Computed values

## PdAg7 [Fm-3m]
PET-OMAD-S (machine-learned potential) results
Voigt–Reuss–Hill shear modulus: 42.22 GPa
Hill-averaged Young's modulus: 113.8 GPa
elastic stiffness constant C$_{11}$: 158.2 GPa
elastic stiffness constant C$_{12}$: 107.5 GPa
elastic stiffness constant C$_{44}$: 59.48 GPa
VRH Poisson's ratio: 0.347

## Be1 Hg6 S2 Se5 [R3m]
MACE-MPA-0+D3(BJ) (machine-learned potential) results
Voigt–Reuss–Hill shear modulus: 11.54 GPa
Hill-averaged Young's modulus: 32.24 GPa
elastic stiffness constant C$_{11}$: 65.61 GPa
elastic stiffness constant C$_{12}$: 40.64 GPa
elastic stiffness constant C$_{13}$: 41.36 GPa
elastic stiffness constant C$_{33}$: 100.0 GPa

## Co1 Cu11 [C2/m]
PET-OMat-S (machine-learned potential) results
Voigt–Reuss–Hill shear modulus: 53.59 GPa
Hill-averaged Young's modulus: 143.4 GPa
VRH Poisson's ratio: 0.338
longitudinal wave velocity of the polycrystalline aggregate: 4.939 km s⁻¹
v$_{t}$ (polycrystal): 2.445 km s⁻¹
Debye temperature from elastic constants: 359.9 K

## Pd1 Ta2 [I4/mcm]
PET-MAD-S 1.6 (machine-learned potential) results
Voigt–Reuss–Hill shear modulus: 43.14 GPa
Hill-averaged Young's modulus: 120.5 GPa
relative energy E$_{rel}$ (reference: P4/nmm structure): 149.6 meV per atom
VRH Poisson's ratio: 0.397
longitudinal wave velocity of the polycrystalline aggregate: 4.109 km s⁻¹
v$_{t}$ (polycrystal): 1.699 km s⁻¹

## As4 Ge3 Sc2 Si1 Zr2 [Fmm2]
PET-MAD-S 1.6 (machine-learned potential) results
Voigt–Reuss–Hill shear modulus: 32.39 GPa
Hill-averaged Young's modulus: 86.46 GPa
Γ-point frequency of the computational cell's topmost phonon branch: 257.1 1/cm
E$_{mix}$ (ref. ScZrGe$_{2}$As$_{2}$ and ScZrSi$_{2}$As$_{2}$, both P4mm): 2.865 meV per atom
VRH Poisson's ratio: 0.335
longitudinal wave velocity of the polycrystalline aggregate: 4.674 km s⁻¹

## Pd6 Pt1 [C2/m]
MACE-MPA-0 (machine-learned potential) results
Voigt–Reuss–Hill shear modulus: 51.10 GPa
Hill-averaged Young's modulus: 138.5 GPa
VRH Poisson's ratio: 0.355
longitudinal wave velocity of the polycrystalline aggregate: 4.213 km s⁻¹
v$_{t}$ (polycrystal): 1.999 km s⁻¹
Debye temperature from elastic constants: 268.8 K

## Pb4 Sn1 Te5 [Immm]
DFT-PBEsol results
Voigt–Reuss–Hill shear modulus: 27.98 GPa
Hill-averaged Young's modulus: 69.59 GPa
VRH Poisson's ratio: 0.243
longitudinal wave velocity of the polycrystalline aggregate: 3.214 km s⁻¹
v$_{t}$ (polycrystal): 1.872 km s⁻¹

## C1 F2 Sc2 [R$\bar{3}$m]
rVV10 results
Voigt–Reuss–Hill shear modulus: 37.50 GPa
Hill-averaged Young's modulus: 93.38 GPa
elastic stiffness constant C$_{11}$: 244.6 GPa
elastic stiffness constant C$_{12}$: 58.27 GPa
elastic stiffness constant C$_{13}$: 15.93 GPa